First-principles data

DFT (r2SCAN) run on Ge3Ni4Te [Pmm2] finished: colour CIELAB (L*) = 79, colour CIELAB (a*) = 1, colour CIELAB (b*) = 12, colour CIELAB (C*) = 12
DFT (r2SCAN) run on As3Mg2PSn2 [C2] finished: volume = 27.0 Å³ per atom
HSE06@PBE run on KNaO6Ta2 [Amm2], (001) biaxial strain, ε = +4.5% finished: calculated smallest direct gap = 4.011 eV
r2SCAN+rVV10 run on ClS4U [P-1] finished: largest spin moment within a sphere = 1.24 μB